According to r2SCAN+rVV10 with HSE06 band edges, Fm-3m RbCl(110) on C2/m Na5NpO6(010) has a valence offset (film less substrate) of -1.69 eV and a conduction offset (film less substrate) of 1.67 eV. At the DFT-r2SCAN level, ZrBe13 [No. 226] shows a states at the Fermi level of 0.19 per eV per atom. According to DFT-PBEsol, GaAl2N2P [No. 156] (remark: doubtful) has a Drude plasma energy (mean over directions) of 2.323 eV, a Drude plasma energy (along c) of 1.803 eV and a resistivity times mean free path, ρλ (along c) of 79.21 10⁻¹⁶ Ω m². According to DFT-r2SCAN, KAu(IO3)4 [No. 5] (absolute temperature 300 K) has a lattice thermal conductivity (a) of 0.95 W/(m K), a lattice thermal conductivity (b) of 0.52 W/(m K) and a lattice thermal conductivity (c) of 0.96 W/(m K). At the r2SCAN+rVV10 level, C4H13N3NiO6V2 [No. 2] shows an energy above hull of 78 meV/atom, a cohesive energy of 4.57 eV/atom and a density of 2.20 g/cm³. According to DFT-r2SCAN, TiRh2Zn [No. 225] has an elastic constant (C11) of 323 GPa, an elastic constant (C12) of 159 GPa and an elastic constant (C44) of 107 GPa. According to DFT-r2SCAN, YAl [No. 221] has a reflectance (450 nm) of 58 %, a reflectance (550 nm) of 63 %, a reflectance (633 nm) of 62 % and a reflectance (650 nm) of 62 %. According to r2SCAN with HSE06 band edges, Ho vacancy in HoPdBi [F-43m] (in the growth that favours it most) has a formation energy with Fermi level in mid gap of 0.86 eV. According to r2SCAN+rVV10 shifted to the HSE06 gap, C15H19NO2S [No. 2] has a refractive index at long wavelengths of 1.75, an electronic permittivity of 3.08, a refractive index at 589 nm of 1.81, a birefringence at long wavelengths of 0.233, a birefringence at 589 nm of 0.285 and an onset of direct absorption at 1 per μm of 2.60 eV. At the r2SCAN+rVV10 level, CdIn2GeAs4 [I-42m] (at 300 K) shows a median free path (heat carriers) of 250 nm, a median speed (heat carriers) of 2.1 km/s and a median lifetime (heat carriers) of 110 ps. According to DFT-PBEsol, Sr4Ag3As4 [No. 194] has a shear modulus of 29 GPa and a Young's modulus of 73 GPa. At the DFT-r2SCAN level, AgVS2 [No. 194] shows a mean Bader charge (Ag) of 0.30 e, a mean Bader charge (V) of 1.44 e and a mean Bader charge (S) of -0.87 e. At the DFT-r2SCAN level, Ba2SrTeO6 [No. 148] (absolute temperature 300 K) shows a cubic forces at classical thermal displacements percent of harmonic of 14, a four phonon percent of heat carrying phonons scattering of 34 and a tunnelling percent of conductivity of 34. According to DFT-r2SCAN, Na4Sc3PuS8 [No. 166] has an energy above hull of 17 meV/atom, a cohesive energy of 4.69 eV/atom, a density of 3.59 g/cm³ and a formation energy with spin-orbit coupling of -1.978 eV/atom. At the evGW@r2SCAN level, LiBa2CuSb2 [No. 187] shows a computed band gap of 0.9 eV. According to r2SCAN+rVV10, HfBi2 [No. 140] has a formation energy of -0.2 eV per atom. According to r2SCAN+rVV10, CsGd2CuSeS3 [Cmcm] has an electron density of states mass of 0.84 m_e, an effective density of conduction states at 300 K of 1.9e+19 per cm³, a distance to the next conduction band of its spin of 0.00 eV, a hole mass of 2.5 m_e, a hole density of states mass of 4.0 m_e and an effective density of valence states at 300 K of 2e+20 per cm³. At the r2SCAN+rVV10 shifted to the HSE06 gap level, GdDyH2Br4 [P-6m2] shows a refractive index at long wavelengths of 2.03, an electronic permittivity of 4.12, a refractive index at 589 nm of 2.08, a birefringence at long wavelengths of 0.065, a birefringence at 589 nm of 0.075 and a Abbe number of 31. At the r2SCAN+rVV10 level, Cs2HgPdCl6 [I4/mmm] shows a mean on site force constant (Cs) of 20 N/m, a mean on site force constant (Hg) of 140 N/m, a mean on site force constant (Pd) of 210 N/m and a mean on site force constant (Cl) of 69 N/m. According to r2SCAN+rVV10 with HSE06 band edges, interstitial Hf in Hf2TeS6 [No. 12] (remark: further charges may be stable) has a transition level above valence band (+1/0) of 1.75 eV and a transition level below conduction band (+1/0) of 0.01 eV. At the DFT-r2SCAN level, Ba2MgAg4Sn3 [No. 115] shows a unscreened plasma energy of free electrons of 3.88 eV, a least unscreened plasma energy over polarisations of 3.21 eV, a lowest plasmon of 10.49 eV, a plasmonic quality −ε1/ε2 at 633 nm of 0.36, a sunlight absorbed by an opaque piece of 43 % and a daylight through a 10 nm film of 37 %. At the r2SCAN with HSE06 band edges level, Li on Zn's site in Zn2Te3O8 [C2/c] (in the growth that favours it most) (remark: further charges may be stable) shows a formation energy with Fermi level at valence band top (charge +1) of 0.29 eV, a formation energy with Fermi level at valence band top (charge 0) of 1.37 eV and a formation energy with Fermi level at valence band top (charge -1) of 2.29 eV. At the r2SCAN+rVV10 level, CH5ClNO3PZn [No. 14] shows a hole density of states mass of 13 m_e, an effective density of valence states at 300 K of 1.1e+21 per cm³ and a distance to the next valence band of 0.00 eV. At the DFT-HSE06 level, substitutional Ca on the La site in a-La18.18Si18.18O63.64 (remark: this method failed its lab check; a learned potential made the glass; the carrier often lies away from the defect) shows a standard deviation over sites of the transition level above valence band (0/-1) of 0.24 eV. At the DFT-r2SCAN level, Lu15Bi16TaO48 [R3] shows a density of 9.47 g/cm³, an energy above competing phases of 88 meV/atom, a cohesive energy of 5.55 eV/atom and a states at Fermi level of 0.16 per eV per atom. At the DFT-r2SCAN level, Y2PdPt4Si3 [No. 115] shows a volume of 18 Å³ per atom. According to r2SCAN with HSE06's shift, amorphous 81.3HfO2·9.9Lu2O3·8.8TiO2 (remark: a learned potential made the glass) has a computed Tauc gap of 4.376 eV and a refractive index at 633 nm of 2.122. According to r2SCAN+rVV10 with HSE06 band edges, Ta2B(211)/P(010) (remark: this method failed a lab check: a barrier's change between two metals on one substrate) has an electron barrier of 0.36 eV and a hole barrier of 0.04 eV. At the r2SCAN+rVV10 shifted to the HSE06 gap level, RbKAsH [No. 8] shows a refractive index at long wavelengths of 1.97, an electronic permittivity of 3.88, a refractive index at 589 nm of 2.34, a birefringence at long wavelengths of 0.134, a birefringence at 589 nm of 0.437 and an onset of direct absorption at 1 per μm of 2.00 eV. According to DFT-PBEsol, the (11-20) surface of KTlO2 [R-3m] (6.9 Å film) has a surface electron affinity of 3.4 eV. According to HSE06 + SOC, electron transport in chalcopyrite zinc silicon arsenide has a Seebeck coefficient at 300 K (doping 1e+18 per cm³) of -468 μV/K, a Seebeck coefficient at 300 K (doping 1e+19 per cm³) of -280 μV/K, a Seebeck coefficient at 300 K (doping 1e+20 per cm³) of -122 μV/K and a Seebeck coefficient at 300 K (doping 1e+21 per cm³) of -47 μV/K. According to DFT-r2SCAN, a crystalline MoTa gate electrode on HfSiO4, with 7 O/nm² at the interface (remark: a learned potential made the glass) has a work function of the parted electrode of 5.000 eV and a unrelaxed work of separation of 1.313 J/m².